Formula	Space group	System	Method	Remark	Result
Ag2GeTe2Se	Cc, monoclinic	-	hybrid DFT (HSE06)	-	theoretical minimum direct band gap 1.31 eV; theoretical band gap including spin-orbit coupling 1.08 eV
Chevrel phase PuMo6Se8	R-3	neutral Se vacancy (3-fold site), 30-atom cell, from the pure elements	DFT (r2SCAN)	doubtful: it includes the strain energy of another functional's geometry	energy of formation 2.90 eV
V6MnFe3	R-3m, rhombohedral	(10-14) facet	DFT (r2SCAN)	-	surface formation energy 2.74 J m⁻²
In2Al3As3P2	Imm2, orthorhombic	-	DFT (PBEsol)	-	lowest zone-centre optic mode frequency (negative when imaginary) 52.25 cm-1
MoSe6ICl6	P-1	-	hybrid DFT (HSE06)	-	theoretical energy gap 0.89 eV
C16H14N2NiO5	P-1, triclinic	-	r²SCAN+rVV10 shifted to the HSE06 gap	-	absorption threshold for vertical transitions at α = 1 μm⁻¹ 3.96 eV; theoretical onset–gap separation (E_onset − E_gap) 0.50 eV; absorption threshold for vertical transitions at α = 10 μm⁻¹ 4.58 eV; α_dir(589 nm) 0.00 per μm; ideal PCE at 0.5 μm absorber thickness (direct transitions only) 0.3 %
InGaSnO5	P2/m, monoclinic	-	DFT (r2SCAN)	-	theoretical energy gap 2.21 eV
TiCu6Zn	C2/m	-	DFT (r2SCAN)	-	g(E_F) 0.34 per eV per atom